Calculated properties

Formula, Space group, Case, Method, Remark, Result
InGeS₃, "P3̄1m, #162", valence-band holes, r2SCAN with spin–orbit coupling, -, peak τ-scaled power factor σS²/τ at 300 K 17 ×10¹⁰ W/(m K² s); peak τ-scaled power factor σS²/τ at 600 K 32 ×10¹⁰ W/(m K² s); peak τ-scaled power factor σS²/τ at 900 K 41 ×10¹⁰ W/(m K² s)
Ta₃SiN₄(2 1 0), "Pm3̄m, #221", terminated by Ta₂N₂ over TaSiN₂, r²SCAN, -, workfunction 3.89 eV
PbFCl-type PbFI, -, "2D sheet, 2 layers thick", vdW-DF-cx, -, E_vac − E_VBM 6.49 eV
VZrS₂Se₂, "P6̄m2, #187", keeping the MoVS₂Se₂ lattice, DFT-LDA, -, net magnetic moment μ 0.07 μB per atom
Ti3Mo3Ge2Si, P-62m, -, GGA-PBEsol, -, lowest optical phonon frequency at Γ (imaginary shown as negative) 128.7 1/cm; basal-plane resistivity due to electron-phonon scattering at 300 K 178.4 μΩ·cm; phonon-limited resistivity along the c axis at 300 K 57.20 μΩ·cm; dimensionless electron–phonon coupling λel-ph 1.036; electron mean free path (EMFP) at 300 K 1.510 nm
Sc₂S₃ (scandium(III) sulfide), "C2/m, #12", "O incorporated on the S sublattice, Wyckoff position 4i (0.26, 0, 0.76), at the chemical potential limit that most favours the defect", r2SCAN with HSE06 band edges, -, "defect formation energy ΔHD,q (q = +2, EF = EV) 1.78 eV; defect formation energy ΔHD,q (q = 0, EF = EV) 0.79 eV"
AlGaCa₃Si₂, "Imm2, #44", -, r²SCAN, -, unscreened Drude ħω_p 2.66 eV; unscreened plasma energy (minimum over polarisation directions) 1.09 eV; first (lowest) plasmon energy 0.75 eV; interband absorption onset energy 0.70 eV; width Δ(ħω) of the transparency band above the plasmon 0.00 eV; solar absorptance αs (opaque) 58 %
Sn₂IrSr, "P2₁/m, #11", -, r²SCAN, -, CIELAB lightness L* 73; colour parameter a* 3; b* value 10; chroma C* 11
CuY₂KS₄, "Cmcm, #63", at a temperature of 300 K, r²SCAN, -, median free path ℓ of the phonons that carry heat 35 nm; median velocity of the phonons responsible for heat conduction 2.5 km s⁻¹; median lifetime of heat-carrying phonons 13 ps
PdRh₃Ca₂, "R3̄m, #166", -, GGA-PBEsol, -, formation energy -0.44 eV per atom
Pd₂CoZr₆, "P6̄2m, #189", -, r²SCAN, -, ε2 at 0.5 eV excluding the intraband (Drude) term 152; ε2 at 0.75 eV excluding the intraband (Drude) term 73; ε2 at 1 eV excluding the intraband (Drude) term 45; ε2 at 1.25 eV excluding the intraband (Drude) term 33; ε2 at 1.5 eV excluding the intraband (Drude) term 30; ε2 at 2 eV excluding the intraband (Drude) term 23
Si₅C₂N₄(112̄1), "P6₃cm, #185", -, r²SCAN, may be polar, γ_surf 3.28 J m⁻²
Au₆CuPt₂, "C2/m, #12", -, r²SCAN, -, unscreened Drude ħω_p 6.48 eV; unscreened plasma energy (minimum over polarisation directions) 6.33 eV; first (lowest) plasmon energy 23.81 eV; negative of the ratio of the real to the imaginary part of the permittivity at 633 nm 0.52; solar absorptance αs (opaque) 32 %; visible transmittance T_vis at a film thickness of 10 nm 27 %
TiBrCl, "Pmn2₁, #31", -, r2SCAN+U+rVV10, -, ΔE_hull 4 meV atom⁻¹; volumetric mass density 3.57 g/cm³
Ni₆Mg₂B, "Fm3̄m, #225", -, r²SCAN, -, Drude plasma frequency 2.86 eV; Fermi velocity vF (rms) 2.03 ×10⁵ m/s; product of electrical resistivity ρ and carrier mean free path λ 15.0 ×10⁻¹⁶ Ω m²; transport spin polarization Pt 2 %
CaLaMg10, Pmmm, -, r²SCAN, -, density of states at the Fermi level 0.53 per eV per atom
Ga₆ZnCa, "P4/mmm, #123", -, r²SCAN, -, width of the energy range where the principal components of Re ε differ in sign 0.00 eV; average interband ε₂ between 800 and 2500 nm 44
GaMn₂C, "R3̄m, #166", "double counting: fixed, bands: r2scan, kelvin: 600", "r2SCAN+DMFT at 600 K with a fixed double counting, paramagnetic", -, DMFT gap in the paramagnetic phase 0.0 eV; maximum single-axis long-lived local moment of the paramagnetic phase from DMFT 1.50 Bohr magnetons; largest unscreened (instantaneous) local moment along one axis within DMFT 2.37 Bohr magnetons
Y2Ni4AlSi3, P-4m2, "(112) surface, no spin", GGA-PBEsol, -, γ_surf 1.78 J m⁻²
amorphous Si89Al11 oxynitride with 10% N, -, -, r²SCAN, a learned potential made the glass, static dielectric constant ε0 4.727
Hf₂Ni/SiGe(001) Schottky junction, -, -, r2SCAN with HSE06 band edges, this method failed its lab check, n-type SBH 0.50 eV; p-type SBH 0.54 eV
LiFeSnO4, Imma, -, HSE, -, "largest local moment 4.06 Bohr magnetons; magnetization 0.00 T; lowest energy among non-FM spin configurations, referenced to FM -5 meV per magnetic atom"
Bi₂Au₃Mg₈, "Cmmm, #65", -, r²SCAN, -, formation energy -0.42 eV per atom
CaSeBr, "C2/m, #12", -, r2SCAN+rVV10, -, formation energy -1.90 eV per atom